Task: estimate the HSE06 result for Ba3SiS5 (P-43m).
Answer: cell volume (9 atoms) 281.2 Å³

Q: What does r2SCAN+rVV10 give for HgSO4·H2O (Pna21)?
A: The unit cell volume (36 atoms) is 375.5 Å³.

Task: estimate the r2SCAN result for HgGaC4N4S4 (I-4).
Answer: unit cell volume (28 atoms) 598.8 Å³ and volume per atom 21.39 Å³

Task: estimate the PBEsol result for Pt2SnBi (P-6m2).
Answer: unit cell volume (Z = 1) 85.19 Å³

Q: What does r2SCAN+rVV10 give for TlLaSnCl6 (P3)?
A: The cell volume V is 234.4 Å³ and the number of formula units Z is 1.

Q: What does EAM (force field) give for Fe12CoNiPt2 (I4/mmm)?
A: The cell volume V is 368.4 Å³, the number of atoms in the cell is 32 and the volume per atom is 11.51 Å³.

Task: estimate the MACE-MPA-0 (machine-learned potential) result for chalcopyrite AgGaSe2.
Answer: unit cell volume 413.5 Å³ and number of formula units Z 4

Q: What does PET-OMAD-S (machine-learned potential) give for W2TiRuO8 (Pm)?
A: The cell volume V is 129.2 Å³ and the number of formula units Z is 1.